Calculated properties

Task: estimate the r2SCAN+rVV10 result for monoclinic Te2S in #5.
Answer: cell volume (6 atoms) 179.7 Å³

Task: estimate the hybrid DFT (HSE06) result for Ni3Sn in P63/mmc.
Answer: cell volume 99.79 Å³ and number of atoms in the cell 8

Q: What does hybrid DFT (HSE06) give for tetragonal Hf5Au in #123?
A: The cell volume (Z = 1) is 130.6 Å³.

Q: What does DFT (r2SCAN) give for rhombohedral ZrTiTaWN5 in #160?
A: The cell volume (hexagonal axes, 27 atoms) is 278.4 Å³.